| Formula | Space group | Theory | Cell volume V (hexagonal axes, 15 atoms) [Å³] | Volume per atom [Å³] |
|---|---|---|---|---|
| RhCo3Pt | R3m | PBEsol | 183.9 | 12.26 |